Computed values

Crystal	Symmetry	Functional	Remark	Result
Cu2Pt5Sn	Pbam	r2SCAN	-	energy above the hull (EAH) 30 meV atom⁻¹; energy of cohesion 5.19 eV atom⁻¹; DOS(E_F) 0.62 per eV per atom; unenhanced Sommerfeld coefficient γ 11.68 mJ/(mol K²); density 16.91 g/cm³; heat of formation with spin-orbit effects included -0.233 eV atom⁻¹
amorphous W62Zr21N17	-	r2SCAN	a learned potential made the glass; some cells are partly ordered	Fermi-level density of states 0.58 per eV per atom; band-structure Sommerfeld coefficient γ_band 1.7 ×10⁻⁴ k_B/K per atom